LaRh(BO<sub>3</sub>)<sub>2</sub> (R-3) by HSE06 => theoretical minimum direct band gap 3.98 eV, theoretical band gap in the presence of spin-orbit coupling 3.79 eV